Simulation summary

When hexagonal NdHI2 (#194) is calculated with MACE-MPA-0+D3(BJ) (machine-learned potential), the volume of the unit cell (Z = 2) is 221.3 Å³.

We ran MACE-MPA-0 (machine-learned potential) on orthorhombic Nb5V (#65) and found that its volume of the unit cell is 210.3 Å³, its number of formula units Z is 2 and its volume per atom is 17.52 Å³.

We ran DFT-r2SCAN on rhombohedral SrCdO2 (#166) and found that its volume of the unit cell (hexagonal axes, Z = 3) is 179.7 Å³.

When orthorhombic NbNi2 (#71) is calculated with DFT-r2SCAN, the volume of the unit cell is 76.88 Å³ and the number of formula units Z is 2.